| crystal | space group | functional | theoretical band gap [eV] |
|---|---|---|---|
| IrCaBaH5 | P4/nmm, no. 129 | G0W0 with spin-orbit coupling | 1.27 |